Calculated properties

Pt₂Ni₂Hf₃As₄ (space group Pm) | r²SCAN | states at Fermi level with spin-orbit coupling: 0.24 per eV per atom
CuZr₂Y (space group Immm) | r²SCAN | permittivity at 633 nm (ε1): -1.7 | permittivity at 633 nm (ε2): 19
BiAgSCl₂ (space group Cmcm) | r²SCAN | mean Bader charge (Ag): 0.53 e | mean Bader charge (Bi): 1.56 e | mean Bader charge (S): -0.78 e | mean Bader charge (Cl): -0.66 e
Y3RuO6 (space group R-3) | r²SCAN | hole mass (in the ab plane): 22 m_e | hole mass (along c): 16 m_e
Rh(111)/scheelite-type SrMoO₄(001) | r2SCAN+rVV10 (remark: this method failed a lab check: a work of adhesion's change between two substrates) | work of separation: 0.930 J/m² | work of adhesion (at most twice the metal's surface energy): 0.932 J/m² | contact angle: 131 degrees
YbPdAl (space group Pnma) | r²SCAN | shear modulus: 32.2 GPa | Young's modulus: 86.2 GPa | Poisson ratio: 0.34 | density: 8.65 g/cm³ | hydrostatic bulk modulus: 87.8 GPa | universal anisotropy index: 0.54
Cr₃AlCa₆Si₆O₂₄ (space group C2/c) | r2SCAN+U | hole mass (along c): 8.6 m_e | hole mass (normal to the bc plane): 9.2 m_e | hole mass (along b): 14 m_e
Co₂TiY₂ (space group Immm) | r²SCAN | states at the Fermi level: 0.69 per eV per atom
alpha-UNa₂O₄ | r2SCAN + SOC | undoped Seebeck coefficient with scattering by density of states (900 K): 864 μV/K
Ag₂PO₃F (space group C2/c), oxygen antisite on the fluorine site | r2SCAN with HSE06 band edges (remark: further charges may be stable) | unpaired electrons (charge 0): 1 | unpaired electrons (charge -1): 0.00
TaAuO₃ (space group R-3c) | r²SCAN | volume: 12.2 Å³/atom
Na2MoF6 (space group P42/mnm) | r2SCAN+U | Curie temperature: 0.80 K | mean field temperature: 1.2 K | Curie Weiss temperature: 1.2 K | magnon bandwidth: 0.63 meV | spin wave stiffness: 1.1 meV Å² | exchange stiffness: 0.01 pJ/m